Calculated properties

Compound & Space group & System & Functional & Result \\
\hline
NdCoGaH & P4/nmm & (101) surface & DFT (r2SCAN) & work function 3.87 eV \\
triclinic F6 Fe1 Nb1 & P1̄ & - & r²SCAN+U & hull distance 2 meV per atom; ρ 3.82 g/cm^3 \\